Calculated properties

1. GaAl3N4 [Cm]: r2SCAN electron Fröhlich coupling constant 0.648, electron-polaron binding energy Eb 70 meV, electron polaron mass 0.32 m_e, Fröhlich coupling constant α for holes 1.63, hole polaron binding energy 177 meV, polaron effective mass mp* (holes) 2.3 m_e
2. BaAu2Zn2 [I4/mmm, no. 139]: r2SCAN plasma energy ħω_p 5.17 eV, √⟨v_F²⟩ 7.59 ×10⁵ m/s, resistivity–mean free path product (ρλ) 15.1 ×10⁻¹⁶ Ω m², lowest plasma frequency ωp 4.09 eV, maximum plasma energy ħω_p 5.64 eV, resistivity scaling figure of merit ρλ for the best axis 12.8 ×10⁻¹⁶ Ω m²
3. Y7Au3 [P63mc, no. 186]: r2SCAN N_4d(EF) of Y in states/(eV·Y atom) 0.97, N_5d(EF) of Au in states/(eV·Au atom) 0.050
4. MgTaSn [P4/nmm, no. 129]: r2SCAN (remark: metallic, and in good metals electrons carry most of the heat) B/G 2.45, longitudinal elastic wave velocity (vl) 4.07 km s⁻¹, vt 2.09 km s⁻¹, Debye sound velocity vD 2.34 km s⁻¹, characteristic Debye temperature Θ 253 K, lower limit of lattice thermal conductivity 0.60 W m⁻¹ K⁻¹
5. IrRhPt10 [C2/m, no. 12], (001) in-plane biaxial strain of +3%: r2SCAN maximum first-shell bond length around iridium 2.850 Å, strain perpendicular to the (001) plane -4.004 %
6. YbTc2O8 [P-3m1]: r2SCAN+rVV10 Vzz at the Tc nucleus 5.43 ×10²¹ V/m², asymmetry parameter of the electric field gradient at Tc 0.00, magnitude of the Tc quadrupole coupling constant 16.9 MHz, highest Tc NQR frequency 2.82 MHz
7. RbV3Cl12 [P-3]: r2SCAN+U+rVV10 magnitude of the V quadrupole coupling constant 4.73 MHz, highest V NQR frequency 0.982 MHz
8. P4/nmm PrOBr(001) on F-43m GaAs(110), fit 2: r2SCAN+rVV10 with HSE06 band edges (remark: 4f levels left out) Ev(PrOBr) - Ev(GaAs) -2.59 eV, Ec(PrOBr) - Ec(GaAs) 1.48 eV